Simulation summary

| formula | symmetry | theory | remark | result |
|---|---|---|---|---|
| Ga4O8Sn | C2/m | r2SCAN | - | unit cell volume 301.6 Å³; number of formula units Z 2 |
| GeP | C2/m | PBE+D3(BJ) | - | unit cell volume (24 atoms) 474.4 Å³ |
| AlF6MgNa | R3 | r2SCAN | - | unit cell volume (hexagonal axes) 310.0 Å³; number of formula units Z 3; volume per atom 11.48 Å³ |
| In3Sn | I4/mmm | MACE-MPA-0 (machine-learned potential) | - | unit cell volume 218.5 Å³; number of atoms in the cell 8 |
| Ba2Ge5Pt3 | Ibam | r2SCAN | - | unit cell volume (Z = 4) 847.2 Å³ |
| Ag2ZnSiSe4 | P1 | PBE | - | unit cell volume 601.1 Å³; number of formula units Z 3 |
| InCl3 | C2/m | revPBE | it relaxed far from the starting structure | unit cell volume 624.8 Å³; number of atoms in the cell 16 |
| γ-TiAl | P4/mmm | EAM (force field) | - | unit cell volume 33.46 Å³; number of atoms in the cell 2 |